First-principles data

monoclinic GaNb<sub>2</sub>Te<sub>4</sub> (P2<sub>1</sub>/c, no. 14) by r2SCAN+rVV10 -> Ga 4s orbital occupancy per atom 1.2, occupied Ga 4s band center relative to the Fermi level -6.46 eV, Ga 4p orbital occupancy per atom 2.2, Nb 4d orbital occupancy per atom 4.3, occupied Nb 4d band center relative to the Fermi level -2.12 eV, Te 5s orbital occupancy per atom 1.8
trigonal Rh<sub>3</sub>TeBr<sub>7</sub> (P3m1, no. 156) by r2SCAN+rVV10 -> Br 4p orbital occupancy per atom 5.2, normalized first moment of the occupied Br 4p projected density of states about the VBM -2.98 eV
monoclinic GeOF<sub>2</sub> (P2<sub>1</sub>, no. 4) by r2SCAN+rVV10 -> Ge 4s orbital occupancy per atom 0.5, normalized first moment of the occupied Ge 4s projected density of states about the VBM -6.79 eV, Ge 4p orbital occupancy per atom 0.8, normalized first moment of the occupied Ge 4p projected density of states about the VBM -3.58 eV, O 2p orbital occupancy per atom 5.0, normalized first moment of the occupied O 2p projected density of states about the VBM -1.60 eV
Sr3Pd7Cu2 (R-3m) by r2SCAN -> Pd 4d orbital occupancy per atom 9.5, occupied Pd 4d band center relative to the Fermi level -2.59 eV, Cu 3d orbital occupancy per atom 9.8, occupied Cu 3d band center relative to the Fermi level -2.31 eV
TiCu5Zn2 (I4/mmm) by r2SCAN -> Ti 3d orbital occupancy per atom 3.1, occupied Ti 3d band center relative to the Fermi level -2.06 eV, Cu 3d orbital occupancy per atom 9.7, occupied Cu 3d band center relative to the Fermi level -3.36 eV, Zn 3d orbital occupancy per atom 10, occupied Zn 3d band center relative to the Fermi level -7.70 eV
K2AlF5 (P4/mmm) by r2SCAN -> K 3p orbital occupancy per atom 6.0, normalized first moment of the occupied K 3p projected density of states about the VBM -9.61 eV, Al 3p orbital occupancy per atom 0.5, normalized first moment of the occupied Al 3p projected density of states about the VBM -3.27 eV, F 2p orbital occupancy per atom 5.7, normalized first moment of the occupied F 2p projected density of states about the VBM -1.55 eV
triclinic CH<sub>5</sub>SeSBr<sub>3</sub> (P1, no. 1) by r2SCAN+rVV10 -> Br 4p orbital occupancy per atom 5.3, normalized first moment of the occupied Br 4p projected density of states about the VBM -2.47 eV
monoclinic PdCuSb<sub>4</sub> (P2<sub>1</sub>/c, no. 14) by r2SCAN -> Pd 4d orbital occupancy per atom 9.2, occupied Pd 4d band center relative to the Fermi level -3.85 eV, Cu 3d orbital occupancy per atom 9.7, occupied Cu 3d band center relative to the Fermi level -3.73 eV, Sb 5s orbital occupancy per atom 1.8, occupied Sb 5s band center relative to the Fermi level -9.24 eV
monoclinic copper hydroxyfluoride (P2<sub>1</sub>/c, no. 14) by r2SCAN+U+rVV10 -> F 2p orbital occupancy per atom 5.7, normalized first moment of the occupied F 2p projected density of states about the VBM -3.26 eV
rhombohedral LaCo<sub>2</sub>Zn (R3m, no. 160) by r2SCAN -> Zn 3d orbital occupancy per atom 9.9, occupied Zn 3d band center relative to the Fermi level -7.46 eV
tetragonal Sr<sub>4</sub>YZn<sub>5</sub> (P4/mmm, no. 123) by r2SCAN -> Y 4d orbital occupancy per atom 2.7, occupied Y 4d band center relative to the Fermi level -1.58 eV, Zn 3d orbital occupancy per atom 10, occupied Zn 3d band center relative to the Fermi level -7.20 eV
rhombohedral ScNi<sub>3</sub>Al<sub>9</sub> (R32, no. 155) by r2SCAN -> Sc 3d orbital occupancy per atom 2.0, occupied Sc 3d band center relative to the Fermi level -1.91 eV, Ni 3d orbital occupancy per atom 8.9, occupied Ni 3d band center relative to the Fermi level -2.68 eV, Al 3p orbital occupancy per atom 2.2, occupied Al 3p band center relative to the Fermi level -3.68 eV
rhombohedral RbNpS<sub>2</sub> (R-3m, no. 166) by r2SCAN+rVV10 -> Rb 4p orbital occupancy per atom 6.0, normalized first moment of the occupied Rb 4p projected density of states about the VBM -11.98 eV, Np 6d orbital occupancy per atom 1.9, Np 5f orbital occupancy per atom 4.2, normalized first moment of the occupied Np 5f projected density of states about the VBM -0.70 eV, S 3p orbital occupancy per atom 4.8
monoclinic vanadium(III) fluoride (P2<sub>1</sub>/c, no. 14) by r2SCAN+U -> V 3d orbital occupancy per atom 2.9, normalized first moment of the occupied V 3d projected density of states about the VBM -2.69 eV, F 2p orbital occupancy per atom 5.6, normalized first moment of the occupied F 2p projected density of states about the VBM -5.23 eV
tetragonal La<sub>4</sub>Ir<sub>2</sub>Ge (I-42d, no. 122) by r2SCAN -> La 5d orbital occupancy per atom 2.1, occupied La 5d band center relative to the Fermi level -2.35 eV, La 4f orbital occupancy per atom 0.2, occupied La 4f band center relative to the Fermi level -1.86 eV, Ir 5d orbital occupancy per atom 8.1, occupied Ir 5d band center relative to the Fermi level -2.48 eV
triclinic C<sub>14</sub>H<sub>9</sub>ClN<sub>4</sub>O<sub>5</sub>S (P-1, no. 2) by r2SCAN+rVV10 -> N 2p orbital occupancy per atom 2.7, normalized first moment of the occupied N 2p projected density of states about the VBM -7.19 eV, S 3p orbital occupancy per atom 4.3, normalized first moment of the occupied S 3p projected density of states about the VBM -1.23 eV, Cl 3p orbital occupancy per atom 5.0, normalized first moment of the occupied Cl 3p projected density of states about the VBM -3.57 eV